DFT results

With DFT-HSE06, we obtain for MnKP4O12 (space group C2/m) a calculated smallest direct gap of 3.62 eV.